NiRu3Ga4 (#47); r²SCAN; CIELAB lightness: 74; CIE a*: -2; b* value: 2; C*ab: 3
Sc2Ni5B4 (#5); r²SCAN; CIELAB lightness: 77; CIE a*: 0.00; b* value: 7; C*ab: 7
LaCo5P2 (Immm); r²SCAN; CIELAB lightness: 79; CIE a*: 0.00; b* value: 5; C*ab: 5
La2TiIr4Si3 (#115); r²SCAN; CIELAB lightness: 73; CIE a*: -1; b* value: -3; C*ab: 3
La2IrGe3 (#25); r²SCAN; CIELAB lightness: 76; CIE a*: -1; b* value: 2; C*ab: 2
Zr4Pd2N (#227); r²SCAN; CIELAB lightness: 72; CIE a*: 8; b* value: 3; C*ab: 8
BaPtSb (P-6m2); r2SCAN+rVV10; CIELAB lightness: 76; CIE a*: -3; b* value: 15; C*ab: 15
Ba3Zn4Sn4 (#71); r²SCAN; CIELAB lightness: 79; CIE a*: -3; b* value: 4; C*ab: 5
Ca2Au3Sb (#69); r²SCAN; CIELAB lightness: 78; CIE a*: -6; b* value: 11; C*ab: 13
Mg5Ta3N8 (#166); r²SCAN; CIELAB lightness: 53; CIE a*: -2; b* value: -8; C*ab: 8
VMnGa2 (#123); r²SCAN; CIELAB lightness: 73; CIE a*: -1; b* value: 3; C*ab: 3
V2MoMn (Fm-3m); r²SCAN; CIELAB lightness: 78; CIE a*: 3; b* value: -5; C*ab: 6